Computed values

Within r2SCAN+rVV10, C10H8BrNO2 [P-1, #2] is found to have a hole mass (at 7° from a) of 1.4 m_e, a hole mass (at 14° from [111]) of 1.8 m_e and a hole mass (at 10° from [01−1]) of 3.0 m_e. Within DFT-r2SCAN, CuPdO2 [Pmmm, #47] is found to have a density of 7.18 g/cm³, an energy above competing phases of 48 meV/atom, a cohesive energy of 4.07 eV/atom and a states at Fermi level of 0.30 per eV per atom.